Ca3AlO (calcium aluminum oxide) in Pm-3m, same cell size and shape as Ca3InO / LDA / density of states N(E) averaged over approximately E_F ± 0.2 eV 0.768 states/eV per atom
TiZrTaSe6 (titanium zirconium tantalum selenide) in P3m1 / r2SCAN+rVV10 / density of states N(E) averaged over approximately E_F ± 0.2 eV 0.364 states/eV per atom
intermetallic AgZn5 in P-62m / r2SCAN+SOC / density of states N(E) averaged over approximately E_F ± 0.2 eV 0.146 states/eV per atom
TaIr2B4 in Immm / SCAN+rVV10 / density of states N(E) averaged over approximately E_F ± 0.2 eV 0.177 states/eV per atom
intermetallic Mn5Os in Amm2 / optB86b-vdW / density of states N(E) averaged over approximately E_F ± 0.2 eV 1.238 states/eV per atom
UPtSn in P-62m, +1.5% uniaxial strain along [1-100], other dimensions held / LDA / density of states N(E) averaged over approximately E_F ± 0.2 eV 2.663 states/eV per atom / degree of spin polarisation around E_F 72.82 % / maximum local spin moment 2.189 Bohr magnetons
CaRh2GaGe in I4mm, (100) surface, 6.2 Å film / r2SCAN / density of states N(E) averaged over approximately E_F ± 0.2 eV 0.624 states/eV per atom
SrAg4Zn in P-6m2, +1% biaxial strain in the (0001) plane / LDA (remark: doubtful) / density of states N(E) averaged over approximately E_F ± 0.2 eV 0.442 states/eV per atom
AgGeSiP3 in Cm / LDA / density of states N(E) averaged over approximately E_F ± 0.2 eV 0.100 states/eV per atom
Sc3CuIn3Si2 (scandium copper indium silicide) in P-62m / PBEsol / density of states N(E) averaged over approximately E_F ± 0.2 eV 0.584 states/eV per atom / VRH shear modulus G 45.61 GPa / Hill-averaged Young's modulus 117.3 GPa / C11 145.0 GPa / C12 69.06 GPa / C13 63.30 GPa
intermetallic Rh2Cu2Zn3 in R-3m / WC / density of states N(E) averaged over approximately E_F ± 0.2 eV 0.444 states/eV per atom
Ti5In4Ga in P4/mmm, -1.5% uniaxial strain along [110] / PBEsol / density of states N(E) averaged over approximately E_F ± 0.2 eV 0.820 states/eV per atom / energy relative to the unstrained structure 1.442 meV per atom / uniaxial normal stress (compression negative) -1.618 GPa
MoRu4Ge3 (molybdenum ruthenium germanide) in I4/mmm / GAM / density of states N(E) averaged over approximately E_F ± 0.2 eV 0.716 states/eV per atom / maximum local spin moment 1.139 Bohr magnetons
BaSc2Zn2 in Cmmm / HSE06 / density of states N(E) averaged over approximately E_F ± 0.2 eV 0.910 states/eV per atom
intermetallic Fe5NiGa2 in I4/mmm / PBEsol / density of states N(E) averaged over approximately E_F ± 0.2 eV 0.735 states/eV per atom / degree of spin polarisation around E_F -39.26 % / maximum local spin moment 2.382 Bohr magnetons
SrMgAuSi2 (strontium magnesium gold silicide) in I-4m2 / PBEsol / density of states N(E) averaged over approximately E_F ± 0.2 eV 0.238 states/eV per atom / VRH shear modulus G 51.36 GPa / Hill-averaged Young's modulus 125.7 GPa / C11 134.7 GPa / C12 36.56 GPa / C13 47.60 GPa
Cu4As (copper arsenide) in I4/m, [110] axis strained by +2.4%, remaining dimensions unchanged / PBEsol / density of states N(E) averaged over approximately E_F ± 0.2 eV 0.304 states/eV per atom / energy relative to the unstrained structure 4.019 meV per atom / uniaxial normal stress (compression negative) 4.137 GPa
Ga5Bi2AsSb2 in I-4m2 / PBEsol / density of states N(E) averaged over approximately E_F ± 0.2 eV 0.048 states/eV per atom
intermetallic Ru2CoAl2(001) slab in I4/mmm, t_film = 7.0 Å / r2SCAN / density of states N(E) averaged over approximately E_F ± 0.2 eV 0.326 states/eV per atom / degree of spin polarisation around E_F -9.91 % / maximum local spin moment 2.228 Bohr magnetons / μ_orb of the most magnetic element 0.072 Bohr magnetons
intermetallic YAl in Cmcm / HSE06 (remark: doubtful: it relaxed to a cell whose proportions differ from the given one's by over 8%) / density of states N(E) averaged over approximately E_F ± 0.2 eV 0.773 states/eV per atom / average v_F 3.848 10⁵ m/s / VRH shear modulus G 23.39 GPa / Hill-averaged Young's modulus 58.40 GPa / ν_VRH 0.249 / longitudinal acoustic velocity (polycrystalline average) 4.258 km s⁻¹
Hf2V2N3 (hafnium vanadium nitride) in I4/mmm / r2SCAN+rVV10 / density of states N(E) averaged over approximately E_F ± 0.2 eV 0.508 states/eV per atom
intermetallic PtNi6Au in P4/mmm, -2.25% isotropic strain within the (001) plane / r2SCAN / density of states N(E) averaged over approximately E_F ± 0.2 eV 1.273 states/eV per atom / degree of spin polarisation around E_F -75.75 % / maximum local spin moment 0.783 Bohr magnetons
intermetallic CoPdAg2In in P3m1, +2.4% equibiaxial strain in (0001), other strain components zero / r2SCAN / density of states N(E) averaged over approximately E_F ± 0.2 eV 0.500 states/eV per atom / degree of spin polarisation around E_F -25.60 % / maximum local spin moment 2.116 Bohr magnetons / energy relative to the unstrained structure 13.90 meV per atom / mean biaxial stress (tension positive) 4.764 GPa
NbGe (niobium germanide) in Immm, uniaxial strain ε = -1.5% along [100] / BEEF-vdW / density of states N(E) averaged over approximately E_F ± 0.2 eV 0.310 states/eV per atom / average v_F 3.182 10⁵ m/s
intermetallic Fe5Co6Al(001) slab in Immm, t_film = 6.0 Å / PBEsol / density of states N(E) averaged over approximately E_F ± 0.2 eV 0.896 states/eV per atom / degree of spin polarisation around E_F -45.17 % / maximum local spin moment 2.875 Bohr magnetons
TiCo8 in I4/mmm, -2.4% uniaxial strain along [001] / mBEEF (remark: doubtful) / density of states N(E) averaged over approximately E_F ± 0.2 eV 0.641 states/eV per atom / degree of spin polarisation around E_F -63.41 % / maximum local spin moment 1.654 Bohr magnetons
LaYNi4Si4 (lanthanum yttrium nickel silicide) in Cmmm / r2SCAN / density of states N(E) averaged over approximately E_F ± 0.2 eV 0.655 states/eV per atom
Na2PbSnO4 (sodium lead tin oxide) in P-6m2 / LDA / density of states N(E) averaged over approximately E_F ± 0.2 eV 0.096 states/eV per atom
Mo2PtB2 in Immm / optPBE-vdW / density of states N(E) averaged over approximately E_F ± 0.2 eV 0.437 states/eV per atom
NiAs-type TiAs in P63/mmc, +3% shear, axes [11-20] and [1-100] / WC / density of states N(E) averaged over approximately E_F ± 0.2 eV 0.806 states/eV per atom / average v_F 2.916 10⁵ m/s
intermetallic SrIn4 in I4/mmm / r2SCAN / density of states N(E) averaged over approximately E_F ± 0.2 eV 0.228 states/eV per atom / free-carrier plasma energy averaged over all directions 4.244 eV / ab-plane unscreened plasma frequency 4.868 eV / intraband plasma frequency ω_p (E ∥ c) 2.578 eV / ρ × λ (directional average) 28.36 10⁻¹⁶ Ω m² / basal-plane ρλ 22.21 10⁻¹⁶ Ω m²
UReB3 (uranium rhenium boride) in P63/mmc, +3.6% equibiaxial strain in (0001), other strain components zero / PBEsol / density of states N(E) averaged over approximately E_F ± 0.2 eV 0.843 states/eV per atom / energy relative to the unstrained structure 60.03 meV per atom / mean biaxial stress (tension positive) 21.94 GPa